When Pt4Ru (I4/m, No. 87) is calculated with r²SCAN, the lowest zone-center optical phonon frequency (negative if imaginary) is 109.7 cm^-1.
When electrons in Ca2SeS (P4/nmm) is calculated with HSE06 + SOC, the maximum power factor divided by relaxation time at 300 K is 10 ×10¹⁰ W/(m K² s), the maximum power factor divided by relaxation time at 600 K is 29 ×10¹⁰ W/(m K² s) and the maximum power factor divided by relaxation time at 900 K is 52 ×10¹⁰ W/(m K² s).
We ran r2SCAN+rVV10 on AmTe2O5Br (I4/mmm, No. 139) and found that its modulus of the Am atomic spin moment with SO coupling is 5.47 Bohr magnetons.
We ran r2SCAN with HSE06 band edges on an O-site vacancy in Na2RbBO3 (Pmmn, No. 59) (site 4f at 0.54 0.25 0.66) (remark: further charges may be stable) and found that its zero-phonon energy for hole capture at a centre of charge 0 is 2.73 eV, its dFC (hole capture, initial charge state 0) is 1.29 eV, its average phonon energy for hole capture in charge state 0 is 82 meV, its lower bound on the electron–phonon coupling strength (Huang–Rhys S) for hole capture at defect charge 0 is 15.7, its crossing-point barrier for nonradiative multiphonon hole capture by the center in charge state 0 is 0.40 eV and its PL peak position for radiative hole capture by the 0 charge state is 1.44 eV.
We ran r2SCAN+rVV10 on NiPdCo (C2/m, No. 12) and found that its magnetization M is 1.02 Bohr magnetons per atom.
We ran AM05 on RhCaF6 (R-3m, No. 166) (remark: doubtful: it includes the strain energy of another functional's geometry) and found that its formation energy from the elements is -2.36 eV per atom.
When the (11-20) surface plane of ZnCaSi (P63/mmc, No. 194) (10.4 Å film) is calculated with r²SCAN, the E_vac − E_CBM is 3.69 eV.
When Al2GaPd2Ba (Cmcm, No. 63) is calculated with r²SCAN, the mean Ba Bader volume is 26.7 Å3, the mean Pd Bader volume is 25.4 Å3, the mean Ga Bader volume is 20.2 Å3 and the mean Al Bader volume is 11.8 Å3.
When CsGeNbS5 (P-1, No. 2) is calculated with r2SCAN+rVV10, the conduction-band effective mass at 5° from the a axis is 0.24 m₀, the conduction-band effective mass 19° off the ac-plane normal is 1.7 m₀ and the effective mass of electrons along the ab-plane normal is 36 m₀.
We ran LDA on IrTa (P4/mmm, No. 123) and found that its lowest zone-center optical phonon frequency (negative if imaginary) is 129.7 cm^-1.
When Ca6S5 (C2/m) (at 300 K) is calculated with r2SCAN+rVV10, the frequency at which the normalised accumulated lattice thermal conductivity for 100 nm crystallites reaches 50% is 114 cm^-1 and the frequency at which the normalised accumulated lattice thermal conductivity for 100 nm crystallites reaches 90% is 199 cm^-1.
We ran r2SCAN+rVV10 on Mg3Sb2 (C2/m, No. 12) and found that its elastic stiffness constant C46 is 8.1 GPa.
When Ce4Te3S4 (C2/m, No. 12) is calculated with r2SCAN+rVV10, the average electron effective mass is 0.93 m₀.
When KBO2 (R-3c) (at 300 K) is calculated with r²SCAN, the median heat-carrier MFP is 6.1 nm and the κ-weighted median phonon speed is 2.2 km s⁻¹.
We ran r2SCAN + SOC on SnCuLaS3 (Pnma, No. 62) and found that its valence-band spin splitting is 0.00 meV, its valence-band spin-splitting coefficient α is 0.00 eV Å, its conduction band spin-splitting energy is 0.00 meV and its conduction-band spin-splitting coefficient α is 0.00 eV Å.
When TiWSe3Te (P3m1, No. 156) is calculated with r2SCAN+D3(BJ), the lowest zone-center optical phonon frequency (negative if imaginary) is 14.31 cm^-1.